DFT results

compound; space group; method; result; measured
NaCl-type thorium monoselenide (ThSe); -; r²SCAN+rVV10; "energy above hull 7 meV/atom; cohesive energy 6.27 eV/atom; states at Fermi level 0.71 per eV per atom; unenhanced Sommerfeld coefficient 3.32 mJ/(mol K²); density 9.95 g/cm³; formation energy with spin-orbit coupling -1.726 eV/atom"; density 10.18 g/cm³ (NaCl type, X-ray density, X-ray diffraction)
tetragonal Ca₂Au₄Ga₃Al; P4̄m2; r²SCAN; "energy above hull 2 meV/atom; cohesive energy 3.63 eV/atom; states at Fermi level 0.37 per eV per atom; unenhanced Sommerfeld coefficient 8.8 mJ/(mol K²); density 9.08 g/cm³; formation energy with spin-orbit coupling -0.652 eV/atom"; -
tetragonal LaMg₄Si₂; P4₂/mnm; r²SCAN; "energy above hull 43 meV/atom; cohesive energy 3.21 eV/atom; states at Fermi level 0.33 per eV per atom; unenhanced Sommerfeld coefficient 5.39 mJ/(mol K²); density 3.18 g/cm³"; -
tetragonal MnRh₂Ir; I4̄m2; r²SCAN; "energy above hull 15 meV/atom; cohesive energy 5.54 eV/atom; states at Fermi level 1.10 per eV per atom; unenhanced Sommerfeld coefficient 10.36 mJ/(mol K²); density 13.62 g/cm³; formation energy with spin-orbit coupling -0.234 eV/atom"; -
tetragonal Y₃MgIr₂; P4/mmm; r²SCAN; "energy above hull 97 meV/atom; cohesive energy 5.36 eV/atom; states at Fermi level 0.48 per eV per atom; unenhanced Sommerfeld coefficient 6.78 mJ/(mol K²); density 8.30 g/cm³; formation energy with spin-orbit coupling -0.627 eV/atom"; -
tetragonal Zr₅Ga₂Si; I4/mcm; r²SCAN; "energy above hull 77 meV/atom; cohesive energy 5.47 eV/atom; states at Fermi level 0.75 per eV per atom; unenhanced Sommerfeld coefficient 14.08 mJ/(mol K²); density 6.47 g/cm³"; -
monoclinic Sr₃Au₄Sb₂; C2/m; r²SCAN+rVV10; "energy above hull 33 meV/atom; cohesive energy 3.85 eV/atom; states at Fermi level 0.23 per eV per atom; unenhanced Sommerfeld coefficient 4.86 mJ/(mol K²); density 8.95 g/cm³; formation energy with spin-orbit coupling -0.885 eV/atom"; -
HfZrPt4Al2; P-6m2; r²SCAN; "energy above hull 0.0 meV/atom; cohesive energy 6.48 eV/atom; states at Fermi level 0.48 per eV per atom; unenhanced Sommerfeld coefficient 9.04 mJ/(mol K²); density 13.45 g/cm³; formation energy with spin-orbit coupling -1.226 eV/atom"; -